Computed values

Hf2ZnN in R-3m by r²SCAN+D3(BJ)-ATM -> cell volume V (hexagonal axes) 183.0 Å³, number of atoms in the cell 12
ZrCuSn in Pnma by r2SCAN -> cell volume V (12 atoms) 223.6 Å³, volume per atom 18.63 Å³
CaPd3As2 in P6/mmm by r²SCAN+rVV10 -> cell volume V (6 atoms) 110.3 Å³
TiMo2Ga9 in Fmmm by r2SCAN -> cell volume V 720.7 Å³, number of atoms in the cell 48
BaMnSnSb in Cmcm by HISS -> cell volume V (Z = 4) 496.3 Å³
iron platinum in Pm-3m by PW91 (remark: not the ground state) -> cell volume V 28.93 Å³, number of atoms in the cell 2
In2B3As5 in Imm2 by r2SCAN -> cell volume V 374.2 Å³, number of atoms in the cell 20
Au2Al in P63/mmc by EAM (force field) -> cell volume V 104.4 Å³, number of atoms in the cell 6
Ga2Ge2O7 in C2/m by PBEsol -> cell volume V 249.9 Å³, number of formula units Z 2
Ag2Al in Cmmm by WC -> cell volume V (12 atoms) 197.0 Å³
pyrochlore ytterbium dititanate by rVV10 -> cell volume V (Z = 8) 1044 Å³
Rh3GaAl2 in P4/mmm by r2SCAN -> cell volume V 79.80 Å³, number of atoms in the cell 6
YNi4As2 in P42/mnm by r2SCAN -> cell volume V (Z = 2) 194.3 Å³
SnTaS2 in P63/mmc by r2SCAN -> cell volume V (8 atoms) 168.2 Å³
AlYAg2 in Fm-3m by HSE03 -> cell volume V (Z = 4) 318.0 Å³, volume per atom 19.88 Å³
Hg2ZnTe3 in Imm2 by PBE -> cell volume V 410.8 Å³, number of atoms in the cell 12
rock-salt scandium(III) nitride by PBE -> cell volume V 92.04 Å³, number of atoms in the cell 8
Y4Ir7Si6 in Im-3m by PBE -> cell volume V (34 atoms) 569.2 Å³
pyrite-type titanium(IV) oxide in Pa-3 by HISS -> cell volume V (Z = 4) 111.9 Å³
zirconium triselenide in P21/m by PBE+D3(BJ) -> cell volume V (Z = 2) 183.9 Å³
Ca3Au2Zn2As4 in P-3m1 by r2SCAN -> cell volume V (11 atoms) 241.6 Å³
ScGaO3 in Pnma by MACE-MPA-0 (machine-learned potential) -> cell volume V (20 atoms) 207.1 Å³
SrPbCo4C4 in I422 by r2SCAN -> cell volume V 315.0 Å³, number of atoms in the cell 20
Ga4C in R-3m by r2SCAN -> cell volume V (hexagonal axes) 231.4 Å³, number of formula units Z 3
CsTiCl4 in P4/mbm by r²SCAN+U+rVV10 -> cell volume V (Z = 2) 350.2 Å³
Ta2NbAsP2 in Amm2 by PBEsol -> cell volume V 192.3 Å³, number of atoms in the cell 12, volume per atom 16.02 Å³
ZrCo2 in Fd-3m by PET-OMat-S (machine-learned potential) -> cell volume V 328.4 Å³, number of atoms in the cell 24
PtCuGa2 in P-1 by r2SCAN -> cell volume V 123.2 Å³, number of atoms in the cell 8, volume per atom 15.40 Å³
Ti4AlSiN2 in P-6m2 by PET-MAD-S 1.6 (machine-learned potential) -> cell volume V (8 atoms) 102.2 Å³
CaLaS2 in P4/mmm by r2SCAN -> cell volume V (Z = 1) 97.98 Å³
rhombohedral lanthanum aluminium oxide in R-3c by PET-OMat-S (machine-learned potential) -> cell volume V (hexagonal axes) 334.2 Å³, number of formula units Z 6, volume per atom 11.14 Å³
CdCo4O5 in Cm by PET-OMat-S (machine-learned potential) -> cell volume V (20 atoms) 261.6 Å³